Task: estimate the r2SCAN with hybrid band edges result for the 4H-SiC/amorphous Al2Ba2O5 interface (remark: a learned potential made the glass).
Answer: valence-band offset ΔEv (hole barrier) 1.642 eV

Task: estimate the r2SCAN+rVV10 with HSE06 band edges result for monolayer BiOI on Sb(0001) (remark: this method failed a lab check: a barrier's change between two contacts, against spectra).
Answer: EF − Ev at the interface 2.31 eV

Task: estimate the r2SCAN with HSE06 band edges result for the interface between AlMo and amorphous HfO2 (remark: a learned potential made the glass; doubtful).
Answer: EF − Ev at the interface 4.18 eV

Task: estimate the r2SCAN with HSE06 band edges result for the interface between AuTi and amorphous SiO2 (remark: a learned potential made the glass; doubtful).
Answer: EF − Ev at the interface 5.104 eV